First-principles data

tetragonal Co2Ni9Pd (P4/mmm, no. 123) by DFT (r2SCAN) (remark: metallic, and in good metals electrons carry most of the heat) → ratio of bulk to shear moduli (K/G) 2.22, compressional wave velocity 5.97 km s⁻¹, shear-wave speed c_s 3.16 km s⁻¹, average acoustic velocity 3.54 km s⁻¹, Debye temp. 473 K, minimum lattice contribution to the thermal conductivity 1.4 W m⁻¹ K⁻¹
orthorhombic BaLaPd10 (Pmmm, no. 47) by DFT (r2SCAN) (remark: metallic, and in good metals electrons carry most of the heat) → ratio of bulk to shear moduli (K/G) 2.83, compressional wave velocity 4.27 km s⁻¹, shear-wave speed c_s 2.10 km s⁻¹, average acoustic velocity 2.35 km s⁻¹, Debye temp. 263 K, minimum lattice contribution to the thermal conductivity 0.66 W m⁻¹ K⁻¹